Calculated properties

| Formula | Symmetry | Theory | Calculated lowest direct G₀W₀ quasiparticle gap including SOC [eV] | Calculated G₀W₀+SOC gap difference E_g(direct) − E_g(fundamental) [eV] |
|---|---|---|---|---|
| Bi6MoO12 | R-3 | G0W0@r²SCAN (with r²SCAN's spin-orbit coupling added) | 2.93 | 0.36 |
| SbAsPCl13 | Cmc21 | G0W0@r²SCAN (with r²SCAN's spin-orbit coupling added) | 4.61 | 0.10 |
| double perovskite Sr2AlTaO6 | - | G0W0@r²SCAN (with r²SCAN's spin-orbit coupling added) | 5.87 | 0.00 |